{"formula": "Ca2CuTaO6", "sg": "P21/c", "xc": "r2SCAN+U with independent particles and r2SCAN+U's gap", "spread of the absorption onset energy E_onset between polarisations [eV]": 0.04, "IPA optical dielectric constant": 7.95, "linear absorption coefficient at a wavelength of 589 nm [per μm]": 37.98}
{"formula": "barium copper vanadium oxide BaCuV2O7", "sg": "No. 62", "xc": "r2SCAN+U with independent particles and r2SCAN+U's gap", "spread of the absorption onset energy E_onset between polarisations [eV]": 0.65, "IPA optical dielectric constant": 4.66, "linear absorption coefficient at a wavelength of 589 nm [per μm]": 0.00, "theoretical maximum solar cell efficiency for a film 30 nm thick [%]": 1.6}
{"formula": "lanthanum scandium niobium oxide LaScNb6O12", "sg": "No. 162", "case": "gap: own, wavelength: 1550, thickness: 500", "xc": "r2SCAN with independent particles and r2SCANh's gap", "spread of the absorption onset energy E_onset between polarisations [eV]": 0.54, "linear absorption coefficient at a wavelength of 1550 nm [per μm]": 0.00, "theoretical maximum solar cell efficiency for a film 500 nm thick [%]": 24.1, "IPA optical dielectric constant": 8.18}